PET-OMat-S (machine-learned potential) gives MgCdSn2P2As2 [P1] (-1.5% uniaxial strain along [100]) a softest optical mode frequency at q = 0 (negative if unstable) of 56.94 1/cm.
MACE-MPA-0+D3(BJ) (machine-learned potential) gives Hg5Se2Te3 [No. 160] a softest optical mode frequency at q = 0 (negative if unstable) of 16.69 1/cm.
HSE06 hybrid DFT predicts that rutile tin dioxide (+1% biaxial strain in the (100) plane) has a softest optical mode frequency at q = 0 (negative if unstable) of 135.6 1/cm.
SOGGA predicts that GaIn3PSb3 [No. 6] (+3% shear strain between [001] and [010]) has a softest optical mode frequency at q = 0 (negative if unstable) of 23.79 1/cm.
DFT (PBEsol) predicts that GaRh2CaSi [No. 107] (at 5 GPa) has a softest optical mode frequency at q = 0 (negative if unstable) of 158.7 1/cm.
WC gives BaMgPH [P63mc] a softest optical mode frequency at q = 0 (negative if unstable) of 69.13 1/cm.
HSE06 hybrid DFT gives NiCu3Ru4P4 [No. 215] (on the lattice of Ru4NiPd3P4) a softest optical mode frequency at q = 0 (negative if unstable) of 75.27 1/cm.
HSE06 hybrid DFT predicts that LaCu2BiO2Se2 [P4mm] has a softest optical mode frequency at q = 0 (negative if unstable) of 39.80 1/cm.
SevenNet-l3i5 (machine-learned potential) gives Au2KPSe4 [No. 23] (at 3 GPa) (remark: doubtful: it relaxed to a cell whose proportions differ from the given one's by over 8%) a softest optical mode frequency at q = 0 (negative if unstable) of -29.83 1/cm.
DFT (PBEsol) gives RbCsGe2F6 [No. 6] (on the lattice of CsKGe2F6) a softest optical mode frequency at q = 0 (negative if unstable) of 32.73 1/cm.
HSE03 predicts that SnCuNiMg [No. 216] has a softest optical mode frequency at q = 0 (negative if unstable) of 101.1 1/cm.
r2SCAN meta-GGA predicts that PbSr3Se4 [No. 123] (-0.5% biaxial strain in the (001) plane) has a softest optical mode frequency at q = 0 (negative if unstable) of 25.06 1/cm, an orientationally averaged electronic relative permittivity ε_r,∞ of 6.865 and a n_avg (long-wavelength limit, mean over directions) of 2.620.
r2SCAN meta-GGA predicts that Nb2Ti [No. 65] has a softest optical mode frequency at q = 0 (negative if unstable) of 93.55 1/cm.
HSE06 hybrid DFT gives Nb3WO8 [Pm-3m] a softest optical mode frequency at q = 0 (negative if unstable) of -426.4 1/cm.
In experiments on unstrained BN (zinc blende, F-43m), the thermal conductivity is 7.4 W/(cm K) (300 K, highest experimentally achieved). DFT (PBEsol) gives boron nitride (BN) [No. 216] (+2.25% shear strain between [110] and [001]) a softest optical mode frequency at q = 0 (negative if unstable) of 1016 1/cm, a mean κ_lat (T = 300 K) of 837.4 W/(m·K) and a lattice thermal conductivity (κ_xx + κ_yy + κ_zz)/3 at 300 K with one isotope per element of 1767 W/(m·K).
DFT (PBEsol) gives RbMgAgTe2 [I-4m2] a softest optical mode frequency at q = 0 (negative if unstable) of 47.35 1/cm, an orientationally averaged electronic relative permittivity ε_r,∞ of 6.415 and a n_avg (long-wavelength limit, mean over directions) of 2.533.
DFT (PBEsol) predicts that HgAu2Te2 [No. 59] has a softest optical mode frequency at q = 0 (negative if unstable) of 14.42 1/cm.
r2SCAN meta-GGA predicts that IrCa2H5 [No. 107] (on the lattice of Sr2IrH5) has a softest optical mode frequency at q = 0 (negative if unstable) of 105.2 1/cm.
r2SCAN meta-GGA gives AlK2O2F [No. 164] (on the lattice of K2RhO2F) a softest optical mode frequency at q = 0 (negative if unstable) of 87.10 1/cm.
DFT-LDA predicts that Sn2ClF5 [No. 107] has a softest optical mode frequency at q = 0 (negative if unstable) of -47.88 1/cm.
r2SCAN meta-GGA predicts that Cd3ZnS4 [Amm2] has a softest optical mode frequency at q = 0 (negative if unstable) of 42.78 1/cm, a mean κ_lat (T = 300 K) of 8.712 W/(m·K) and a lattice thermal conductivity (κ_xx + κ_yy + κ_zz)/3 at 300 K with one isotope per element of 9.045 W/(m·K).
vdW-DF2 gives indium monoselenide (InSe) [No. 12] (-3% uniaxial strain along [001]) a softest optical mode frequency at q = 0 (negative if unstable) of 50.33 1/cm.
r2SCAN meta-GGA predicts that GaHfCo2 [No. 123] (+3% biaxial strain in the (001) plane, other dimensions held) has a softest optical mode frequency at q = 0 (negative if unstable) of 97.95 1/cm.
PET-MAD-S 1.6 (machine-learned potential) predicts that HgRb2Se [No. 225] has a softest optical mode frequency at q = 0 (negative if unstable) of 40.54 1/cm.
PBEsol+SOC predicts that InNb2 [No. 139] has a softest optical mode frequency at q = 0 (negative if unstable) of 157.7 1/cm.
r2SCAN+D3(BJ)-ATM predicts that Rb2GeF2Cl4 [No. 139] has a softest optical mode frequency at q = 0 (negative if unstable) of -38.71 1/cm, an orientationally averaged electronic relative permittivity ε_r,∞ of 2.483, a n_avg (long-wavelength limit, mean over directions) of 1.576 and a n_e − n_o of -0.090.
PET-MAD-S 1.6 (machine-learned potential) predicts that In4As2NP [No. 8] (at 2 GPa) has a softest optical mode frequency at q = 0 (negative if unstable) of 41.25 1/cm.
PET-MAD-S 1.6 (machine-learned potential) predicts that BiNa2RbFr3As [No. 156] has a softest optical mode frequency at q = 0 (negative if unstable) of 24.43 1/cm.
DFT (PBEsol) gives AlGa3P2As2 [No. 25] a softest optical mode frequency at q = 0 (negative if unstable) of 68.03 1/cm.
HSE06 hybrid DFT predicts that Ca4N2ClI [No. 166] (+2.4% biaxial strain in the (11-20) plane) has a softest optical mode frequency at q = 0 (negative if unstable) of 53.66 1/cm.
r2SCAN meta-GGA gives ZnCu2GeTe2Se2 [No. 1] a softest optical mode frequency at q = 0 (negative if unstable) of 60.10 1/cm.
HSE06 hybrid DFT gives Li5YF8 [No. 119] (on the lattice of LaLi5F8) a softest optical mode frequency at q = 0 (negative if unstable) of -106.2 1/cm.